At the DFT (r2SCAN) level, Co1 Ir5 Rh6 (Immm) shows an energy above hull of 25 meV/atom, a cohesive energy of 6.09 eV/atom, a states at Fermi level of 1.06 per eV per atom, an unenhanced Sommerfeld coefficient of 30.0 mJ/(mol K²), a density of 16.5 g/cm³ and a formation energy with spin-orbit coupling of -0.015 eV/atom. According to DFT (PBEsol), B19 NbPt has a lowest optical phonon at the zone centre (negative if imaginary) of 90.93 cm⁻¹, a mean linear thermal expansion coefficient at 300 K of 7.555 10⁻⁶/K, a mean Grüneisen parameter at 300 K of 2.274, a heat capacity at constant pressure at 300 K of 49.42 J/(mol K) and an entropy at 298.15 K of 70.14 J/(mol K).